First-principles data

## ZnMn2SnO6 in R3, at 300 K
r2SCAN+U results
κ_lat: 5.8 W/mK
lattice thermal conductivity κl in the absence of isotopic disorder: 5.9 W/mK
lattice contribution to the thermal conductivity with 100 nm grains: 3.6 W/mK
lattice component of thermal diffusivity: 2.0 mm²/s
heat capacity at constant volume (Cv): 2.96 MJ/(m³ K)
heat-capacity-weighted anharmonic linewidth (% of frequency): 2.1

## Cu2MnGaS4 in I-42m, at 300 K
r2SCAN results
remark: metallic, and in good metals electrons carry most of the heat; the lattice part leaves out scattering by electrons, so may be too high
κ_lat: 12 W/mK
lattice thermal conductivity κl in the absence of isotopic disorder: 12 W/mK
lattice contribution to the thermal conductivity with 100 nm grains: 5.1 W/mK
lattice component of thermal diffusivity: 6.1 mm²/s
heat capacity at constant volume (Cv): 1.99 MJ/(m³ K)
heat-capacity-weighted anharmonic linewidth (% of frequency): 2.2

## AgBS2 in I-42d, at 300 K
r2SCAN results
phonon thermal conductivity along the a axis: 2.9 W/mK
b-direction phonon thermal conductivity kph: 2.9 W/mK
lattice thermal conductivity along [001]: 2.4 W/mK

## zinc-blende aluminum antimonide, at 600 K
r2SCAN+rVV10 results
κ_lat: 23 W/mK
lattice thermal conductivity κl in the absence of isotopic disorder: 23 W/mK
lattice contribution to the thermal conductivity with 100 nm grains: 9.9 W/mK
lattice component of thermal diffusivity: 17 mm²/s
heat capacity at constant volume (Cv): 1.38 MJ/(m³ K)
heat-capacity-weighted anharmonic linewidth (% of frequency): 0.62

## WCo7 in P-6m2, at 600 K
r2SCAN results
remark: metallic, and in good metals electrons carry most of the heat; by PBEsol, their part is 27 W/(m K) at 300 K; the lattice part leaves out scattering by electrons, so may be too high
κ_lat: 4.1 W/mK
lattice thermal conductivity κl in the absence of isotopic disorder: 4.1 W/mK
lattice contribution to the thermal conductivity with 100 nm grains: 3.5 W/mK
lattice component of thermal diffusivity: 1.1 mm²/s
heat capacity at constant volume (Cv): 3.66 MJ/(m³ K)
heat-capacity-weighted anharmonic linewidth (% of frequency): 2.1

## AlSnSbO6 in P-31c, at 300 K
r2SCAN results
κ_lat: 25 W/mK
lattice thermal conductivity κl in the absence of isotopic disorder: 25 W/mK
lattice contribution to the thermal conductivity with 100 nm grains: 12 W/mK
lattice component of thermal diffusivity: 9.2 mm²/s
heat capacity at constant volume (Cv): 2.71 MJ/(m³ K)
heat-capacity-weighted anharmonic linewidth (% of frequency): 0.65

## CuInSeS in R3m, at 300 K
r2SCAN results
remark: metallic, and in good metals electrons carry most of the heat; the lattice part leaves out scattering by electrons, so may be too high
phonon thermal conductivity along the a axis: 6.7 W/mK
b-direction phonon thermal conductivity kph: 6.7 W/mK
lattice thermal conductivity along [001]: 4.9 W/mK

## Sr4PBr5 in C2/m, at 300 K
r2SCAN+rVV10 results
phonon thermal conductivity along the a axis: 1.0 W/mK
b-direction phonon thermal conductivity kph: 1.8 W/mK
lattice thermal conductivity along [001]: 0.75 W/mK

## YRhF6 in R-3, at 300 K
r2SCAN results
κ_lat: 2.8 W/mK
lattice thermal conductivity κl in the absence of isotopic disorder: 2.8 W/mK
lattice contribution to the thermal conductivity with 100 nm grains: 2.2 W/mK
lattice component of thermal diffusivity: 1.2 mm²/s
heat capacity at constant volume (Cv): 2.36 MJ/(m³ K)
heat-capacity-weighted anharmonic linewidth (% of frequency): 3.5

## Ba3LaIrO6 in R-3c, at 300 K
r2SCAN results
κ_lat: 4.2 W/mK
lattice thermal conductivity κl in the absence of isotopic disorder: 4.2 W/mK
lattice contribution to the thermal conductivity with 100 nm grains: 3.0 W/mK
lattice component of thermal diffusivity: 2.0 mm²/s
heat capacity at constant volume (Cv): 2.13 MJ/(m³ K)
heat-capacity-weighted anharmonic linewidth (% of frequency): 2.1

## MgCoSiO4 in Pnma, at 600 K
r2SCAN+U results
phonon thermal conductivity along the a axis: 2.7 W/mK
b-direction phonon thermal conductivity kph: 4.5 W/mK
lattice thermal conductivity along [001]: 5.2 W/mK

## Na2PdH4 in I4/mmm, at 300 K
r2SCAN results
κ_lat: 4.0 W/mK
lattice thermal conductivity κl in the absence of isotopic disorder: 4.1 W/mK
lattice contribution to the thermal conductivity with 100 nm grains: 3.3 W/mK
lattice component of thermal diffusivity: 2.1 mm²/s
heat capacity at constant volume (Cv): 1.88 MJ/(m³ K)
heat-capacity-weighted anharmonic linewidth (% of frequency): 5.5

## Rb2NaRhCl6 in P-3m1, at 300 K
r2SCAN+rVV10 results
phonon thermal conductivity along the a axis: 0.65 W/mK
b-direction phonon thermal conductivity kph: 0.65 W/mK
lattice thermal conductivity along [001]: 1.1 W/mK

## ZnAlON in Pca2_1, at 600 K
r2SCAN results
κ_lat: 12 W/mK
lattice thermal conductivity κl in the absence of isotopic disorder: 13 W/mK
lattice contribution to the thermal conductivity with 100 nm grains: 6.2 W/mK
lattice component of thermal diffusivity: 3.6 mm²/s
heat capacity at constant volume (Cv): 3.39 MJ/(m³ K)
heat-capacity-weighted anharmonic linewidth (% of frequency): 1.8

## Mg6CrS8 in Fm-3m, at 300 K
r2SCAN results
remark: metallic, and in good metals electrons carry most of the heat; the lattice part leaves out scattering by electrons, so may be too high
κ_lat: 3.8 W/mK
lattice thermal conductivity κl in the absence of isotopic disorder: 3.8 W/mK
lattice contribution to the thermal conductivity with 100 nm grains: 2.9 W/mK
lattice component of thermal diffusivity: 1.8 mm²/s
heat capacity at constant volume (Cv): 2.05 MJ/(m³ K)
heat-capacity-weighted anharmonic linewidth (% of frequency): 2.2

## Ge3SiO8 in P3_221, at 600 K
r2SCAN results
κ_lat: 2.8 W/mK
lattice thermal conductivity κl in the absence of isotopic disorder: 2.8 W/mK
lattice contribution to the thermal conductivity with 100 nm grains: 2.2 W/mK
lattice component of thermal diffusivity: 1.0 mm²/s
heat capacity at constant volume (Cv): 2.72 MJ/(m³ K)
heat-capacity-weighted anharmonic linewidth (% of frequency): 3.9

## LaY3Se6 in P2_1/m, at 300 K
r2SCAN+rVV10 results
κ_lat: 2.6 W/mK
lattice thermal conductivity κl in the absence of isotopic disorder: 2.6 W/mK
lattice contribution to the thermal conductivity with 100 nm grains: 1.9 W/mK
lattice component of thermal diffusivity: 1.7 mm²/s
heat capacity at constant volume (Cv): 1.48 MJ/(m³ K)
heat-capacity-weighted anharmonic linewidth (% of frequency): 1.2

## CaIn2TiO6 in R3, at 600 K
r2SCAN results
phonon thermal conductivity along the a axis: 3.8 W/mK
b-direction phonon thermal conductivity kph: 3.8 W/mK
lattice thermal conductivity along [001]: 3.5 W/mK

## TeSe2 in C2, at 300 K
r2SCAN+rVV10 results
κ_lat: 2.1 W/mK
lattice thermal conductivity κl in the absence of isotopic disorder: 2.1 W/mK
lattice contribution to the thermal conductivity with 100 nm grains: 1.6 W/mK
lattice component of thermal diffusivity: 1.5 mm²/s
heat capacity at constant volume (Cv): 1.39 MJ/(m³ K)
heat-capacity-weighted anharmonic linewidth (% of frequency): 2.2

## Ag2Sc2GeO6 in C2/m, at 600 K
r2SCAN results
phonon thermal conductivity along the a axis: 4.6 W/mK
b-direction phonon thermal conductivity kph: 4.1 W/mK
lattice thermal conductivity along [001]: 6.9 W/mK

## Pt2Al3 in P-3m1, at 600 K
r2SCAN results
remark: metallic, and in good metals electrons carry most of the heat; by r2SCAN, their part is 120 W/(m K) at 300 K; the lattice part leaves out scattering by electrons, so may be too high
phonon thermal conductivity along the a axis: 4.1 W/mK
b-direction phonon thermal conductivity kph: 4.1 W/mK
lattice thermal conductivity along [001]: 4.6 W/mK

## CdTe in P6422, at 300 K
r2SCAN+rVV10 results
κ_lat: 1.2 W/mK
lattice thermal conductivity κl in the absence of isotopic disorder: 1.2 W/mK
lattice contribution to the thermal conductivity with 100 nm grains: 0.94 W/mK
lattice component of thermal diffusivity: 0.94 mm²/s
heat capacity at constant volume (Cv): 1.31 MJ/(m³ K)
heat-capacity-weighted anharmonic linewidth (% of frequency): 5.9
experiment: CdTe (F-43m): thermal conductivity 0.06 W/(cm K) (298 K, approximate value)

## BaYCuCoO5 in P4mm, at 600 K
r2SCAN+U results
phonon thermal conductivity along the a axis: 3.2 W/mK
b-direction phonon thermal conductivity kph: 3.2 W/mK
lattice thermal conductivity along [001]: 1.4 W/mK

## chalcopyrite ZnGeAs2 in I-42d, at 600 K
r2SCAN results
κ_lat: 8.9 W/mK
lattice thermal conductivity κl in the absence of isotopic disorder: 9.0 W/mK
lattice contribution to the thermal conductivity with 100 nm grains: 4.7 W/mK
lattice component of thermal diffusivity: 4.9 mm²/s
heat capacity at constant volume (Cv): 1.81 MJ/(m³ K)
heat-capacity-weighted anharmonic linewidth (% of frequency): 1.6

## Gd5V2O12 in C2, at 600 K
r2SCAN+U results
phonon thermal conductivity along the a axis: 3.5 W/mK
b-direction phonon thermal conductivity kph: 3.6 W/mK
lattice thermal conductivity along [001]: 3.1 W/mK

## La6NiGe2S14 in P3, at 600 K
r2SCAN results
phonon thermal conductivity along the a axis: 0.84 W/mK
b-direction phonon thermal conductivity kph: 0.84 W/mK
lattice thermal conductivity along [001]: 1.0 W/mK

## Ti5Al2C3 in R-3m, at 600 K
r2SCAN results
remark: metallic, and in good metals electrons carry most of the heat; by r2SCAN, their part is 46 W/(m K) at 300 K; the lattice part leaves out scattering by electrons, so may be too high
κ_lat: 12 W/mK
lattice thermal conductivity κl in the absence of isotopic disorder: 13 W/mK
lattice contribution to the thermal conductivity with 100 nm grains: 9.4 W/mK
lattice component of thermal diffusivity: 4.2 mm²/s
heat capacity at constant volume (Cv): 2.91 MJ/(m³ K)
heat-capacity-weighted anharmonic linewidth (% of frequency): 1.2

## In3AlSb4 in P-43m, at 600 K
r2SCAN+rVV10 results
κ_lat: 5.0 W/mK
lattice thermal conductivity κl in the absence of isotopic disorder: 5.0 W/mK
lattice contribution to the thermal conductivity with 100 nm grains: 2.6 W/mK
lattice component of thermal diffusivity: 4.1 mm²/s
heat capacity at constant volume (Cv): 1.23 MJ/(m³ K)
heat-capacity-weighted anharmonic linewidth (% of frequency): 1.9

## BaLa2MnSe5 in I4/mcm, at 600 K
r2SCAN+rVV10 results
phonon thermal conductivity along the a axis: 0.58 W/mK
b-direction phonon thermal conductivity kph: 0.58 W/mK
lattice thermal conductivity along [001]: 0.50 W/mK

## Tb4N2Se3 in C2/m, at 300 K
r2SCAN results
phonon thermal conductivity along the a axis: 4.0 W/mK
b-direction phonon thermal conductivity kph: 7.0 W/mK
lattice thermal conductivity along [001]: 4.4 W/mK

## SrAl2S4 in Cccm, at 600 K
r2SCAN results
phonon thermal conductivity along the a axis: 4.1 W/mK
b-direction phonon thermal conductivity kph: 1.2 W/mK
lattice thermal conductivity along [001]: 1.2 W/mK

## GeSi7O16 in P3_121, at 300 K
r2SCAN results
κ_lat: 3.6 W/mK
lattice thermal conductivity κl in the absence of isotopic disorder: 3.6 W/mK
lattice contribution to the thermal conductivity with 100 nm grains: 2.9 W/mK
lattice component of thermal diffusivity: 1.8 mm²/s
heat capacity at constant volume (Cv): 1.97 MJ/(m³ K)
heat-capacity-weighted anharmonic linewidth (% of frequency): 1.7